Computed values

| Compound | Symmetry | Functional | low-frequency dielectric constant |
|---|---|---|---|
| ordered In$_{0.5}$Sc$_{0.5}$N | No. 156 | DFT-PBEsol | 13.0 |